First-principles data

DFT-r2SCAN gives In₂AgAsS₂ [Cmc2₁, no. 36] an E_form of -0.50 eV/atom.